{"compound": "K2CoI2Br2", "space_group": "P-4", "method": "r2SCAN+U", "density [g/cm³]": 2.95, "energy above competing phases [meV/atom]": 20}
{"compound": "g-carbon nitride", "space_group": "#187", "method": "r2SCAN+rVV10", "density [g/cm³]": 2.52, "energy above competing phases [meV/atom]": 329, "cohesive energy [eV/atom]": 5.74, "measured": "C3N4 (cubic (c-C3N4), primitive): density = 2.62 g/cm³ (X-ray density, recovered to ambient, X-ray diffraction)"}
{"compound": "W2Si", "space_group": "#140", "method": "r²SCAN", "density [g/cm³]": 15.20, "energy above competing phases [meV/atom]": 21, "cohesive energy [eV/atom]": 7.00, "states at Fermi level [per eV per atom]": 0.54}
{"compound": "SnNiLa2Te", "space_group": "#194", "method": "r²SCAN", "density [g/cm³]": 6.76, "cohesive energy [eV/atom]": 4.80, "states at Fermi level [per eV per atom]": 0.16}
{"compound": "NaPS3", "space_group": "#9", "method": "r²SCAN", "density [g/cm³]": 2.03, "energy above competing phases [meV/atom]": 8, "cohesive energy [eV/atom]": 3.35}
{"compound": "LiSbSCl2", "space_group": "Cmcm", "method": "r2SCAN+rVV10", "density [g/cm³]": 3.54, "energy above competing phases [meV/atom]": 50, "cohesive energy [eV/atom]": 3.23}
{"compound": "Tc2TaHf", "space_group": "#225", "method": "r²SCAN", "density [g/cm³]": 13.98, "energy above competing phases [meV/atom]": 6, "cohesive energy [eV/atom]": 7.27, "states at Fermi level [per eV per atom]": 0.78}
{"compound": "ScLuLi2O4", "space_group": "#119", "method": "r²SCAN", "density [g/cm³]": 5.63, "energy above competing phases [meV/atom]": 15, "cohesive energy [eV/atom]": 6.06}
{"compound": "HgPb3Br6", "space_group": "#164", "method": "r2SCAN+rVV10", "density [g/cm³]": 6.17, "energy above competing phases [meV/atom]": 65, "cohesive energy [eV/atom]": 2.78}
{"compound": "TlCsF3", "space_group": "#148", "method": "r2SCAN+rVV10", "density [g/cm³]": 6.17, "cohesive energy [eV/atom]": 3.64}
{"compound": "gadolinium oxyselenide (Gd2O2Se)", "space_group": "#139", "method": "r²SCAN", "density [g/cm³]": 7.76, "energy above competing phases [meV/atom]": 35, "cohesive energy [eV/atom]": 6.55}
{"compound": "HgLa5N2", "space_group": "#65", "method": "r²SCAN", "density [g/cm³]": 7.33, "cohesive energy [eV/atom]": 4.65, "states at Fermi level [per eV per atom]": 0.75}
{"compound": "thallium metavanadate (TlVO3)", "space_group": "#57", "method": "r²SCAN", "density [g/cm³]": 6.05, "energy above competing phases [meV/atom]": 2, "cohesive energy [eV/atom]": 5.16, "measured": "density = 6.09 g/cm³ (290 K)"}
{"compound": "ZrMg2Li", "space_group": "#123", "method": "GGA-PBE", "density [g/cm³]": 2.85, "energy above competing phases [meV/atom]": 50, "cohesive energy [eV/atom]": 2.69, "states at Fermi level [per eV per atom]": 0.86}
{"compound": "CoTi4C3", "space_group": "#194", "method": "r²SCAN", "density [g/cm³]": 5.30, "energy above competing phases [meV/atom]": 118, "cohesive energy [eV/atom]": 6.52, "states at Fermi level [per eV per atom]": 0.30}
{"compound": "rubidium hexafluorobismuthate (RbBiF6)", "space_group": "#148", "method": "r²SCAN", "density [g/cm³]": 5.07, "energy above competing phases [meV/atom]": -88, "cohesive energy [eV/atom]": 3.44}